{"compound": "aluminium phosphate", "space_group": "Cmcm", "method": "a fit to the RPA's screening (on r2SCAN's bands)", "inverse screening radius [Å⁻¹]": 1.51}
{"compound": "Ba₇Cd₂Zn₄Hf₄O₂₁", "space_group": "Cmmm", "method": "a fit to the RPA's screening (on r2SCAN's bands)", "inverse screening radius [Å⁻¹]": 1.34}
{"compound": "aluminate sodalite Cd₄Al₆O₁₂Te", "method": "a fit to the RPA's screening (on r2SCAN's bands)", "inverse screening radius [Å⁻¹]": 1.27}
{"compound": "silicon monotelluride", "space_group": "Cmc2₁", "method": "a fit to the RPA's screening (on r2SCAN's bands)", "inverse screening radius [Å⁻¹]": 1.17}
{"compound": "scandium arsenate", "space_group": "I4₁/a", "method": "a fit to the RPA's screening (on r2SCAN's bands)", "inverse screening radius [Å⁻¹]": 1.50}
{"compound": "half-Heusler LiMgBi", "space_group": "F-43m", "method": "a fit to the RPA's screening (on r2SCAN's bands)", "inverse screening radius [Å⁻¹]": 1.05}
{"compound": "monoclinic lithium zirconate", "method": "a fit to the RPA's screening (on r2SCAN's bands)", "inverse screening radius [Å⁻¹]": 1.41}
{"compound": "β-NaFeO2-type cadmium germanium nitride", "method": "a fit to the RPA's screening (on r2SCAN's bands)", "inverse screening radius [Å⁻¹]": 1.39}
{"compound": "SiSeS", "space_group": "P2₁/c", "method": "a fit to the RPA's screening (on r2SCAN's bands)", "inverse screening radius [Å⁻¹]": 1.19}